Calculated properties

Q: What does r2SCAN+SOC give for TiMn2Al5 (I4/mmm)?
A: The net spin magnetization is 0.56 T.

Task: estimate the r2SCAN+SOC result for FeRh2Pt5 (Fmmm).
Answer: net spin magnetization 0.71 T